DFT results

r²SCAN gives Sr$_{5}$Cu$_{2}$Zn$_{5}$ (C2/m) a formation energy per atom of -0.13 eV atom⁻¹. r²SCAN predicts that NbFePt$_{14}$ (P4/mmm) has a N(E$_{F}$) with SOC of 0.94 per eV per atom and an atomisation energy per atom including spin-orbit effects of 5.45 eV atom⁻¹. PBEsol predicts that Zn5AuCu2 (I4/mmm) (on the lattice of Pd5AuCu2) has a calculated bandgap energy of 0.00 eV. r²SCAN predicts that CrPd (Pnma) has an atomic volume of 14.8 Å3/atom. r²SCAN+U+rVV10 predicts that Fe$_{2}$OCl$_{4}$ (C2/m) has an atomic volume of 21.4 Å3/atom. LAK gives Pb$_{2}$Ti$_{2}$O$_{5}$ (P4/mmm) an average DOS within approximately ±0.2 eV of the Fermi level of 0.268 states/eV per atom. r²SCAN gives La3Cu2In3 (C2/m) a σ$_{abs}$/V for a small spherical nanoparticle in water at λ = 400–700 nm of 20 μm²/μm³ and a σ$_{abs}$/V for a small spherical nanoparticle in water at λ = 700–1350 nm of 5.0 μm²/μm³. rev-vdW-DF2 gives Ti$_{2}$SnHfS$_{8}$ (P3m1) a formation energy per atom of -1.27 eV atom⁻¹. HSE06+BSE gives PbBiSe$_{2}$F (P4/nmm) a median of the energy distribution of optical transitions of 2.047 eV. r²SCAN + spin-orbit coupling gives negative charge carriers (e⁻) in AgAuS (P2$_{1}$/m) (remark: The undoped crystal's own electrons and holes change the coefficient by 10 μV/K or more up to 10¹⁸ per cm³ at 600 K and up to 10¹⁹ at 900 K, and the second set's often at heavier doping and lower temperature too. Those values hang on the gap, and on giving electrons and holes the same relaxation time. r2SCAN usually makes a gap too narrow. HSE06 gives these bands a gap of 0.75 eV) a 300 K Seebeck coefficient when doped to 1e+18 carriers per cubic centimeter of -280 uV/K, a 300 K Seebeck coefficient when doped to 1e+19 carriers per cubic centimeter of -113 uV/K and a 300 K Seebeck coefficient when doped to 1e+20 carriers per cubic centimeter of -33 uV/K. r²SCAN gives La$_{2}$Co$_{12}$P$_{7}$ (P-6) a saturation magnetization of 0.42 T and a DOS spin polarization at E$_{F}$ of 76 %. GW (G₀W₀@r²SCAN) predicts that MnAlF$_{5}$ (Cmcm) has a calculated bandgap energy of 8.64 eV.